Within r²SCAN+rVV10, a (100) slab of K2NaGaAs2 (space group Ibam, orthorhombic) is found to have a surface semilocal ionisation energy of 2.83 eV and a surface semilocal electron affinity of 1.24 eV.
Within r²SCAN+rVV10, the (01-12) surface of ScAlCO (space group R-3m) (remark: about 1.2 eV less on a face of like energy) is found to have a surface semilocal ionisation energy of 3.36 eV and a surface semilocal electron affinity of 2.76 eV.
A (102) slab of Cu2ZnSiTe2S2 (space group P1, triclinic) was studied in r²SCAN+rVV10, where its surface semilocal ionisation energy equals 5.22 eV and its surface semilocal electron affinity equals 3.67 eV.
The (010) surface of TlGaO2(OH)2 (space group Pmn21) was studied in r²SCAN+rVV10, where its surface semilocal ionisation energy equals 7.38 eV and its surface semilocal electron affinity equals 5.92 eV.
Within r²SCAN+rVV10, a (110) slab of Pb2HfO6 (space group P42/mnm, tetragonal) is found to have a surface semilocal ionisation energy of 7.88 eV and a surface semilocal electron affinity of 6.72 eV.
A (0001) slab of InNHCl (space group P-3m1, trigonal) was studied in r²SCAN+rVV10, where its surface semilocal ionisation energy equals 7.47 eV and its surface semilocal electron affinity equals 5.10 eV.